Simulation summary

[r2SCAN+rVV10] 1T-MoS₂: net moment per formula unit = 0.00 μB
[revTPSS] TaMoC in P4/nmm: magnetic moment per formula unit = 0.00 μB
[r²SCAN] Mn₄SbTe₃ in P4̄3m: total spin moment per formula unit = 0.00 μB
[r2SCAN+rVV10] Li₂AgThCl₈ in P1̄: total spin moment = 0.00 μB/formula unit